Computed values

PBE (five facets) predicts that AuMg (B2) with the Mg-richness parameter set to 0.95 has an area fraction of {100} facets of 15.3 %, a work function variability of 337 meV and an average surface stress of 1.20 N/m.